formula  space group  functional  result
CdMn3Te4  I-42m  r2SCAN  cell volume V (Z = 2) 517.8 Å³
Ga9Ni2La  No. 191  r2SCAN  cell volume V (12 atoms) 207.1 Å³
TaAuAl  P-62m  MS1  cell volume V (Z = 3) 149.3 Å³; volume per atom 16.58 Å³
Sc3AsSe2  No. 12  HSE06  cell volume V 243.1 Å³; number of formula units Z 2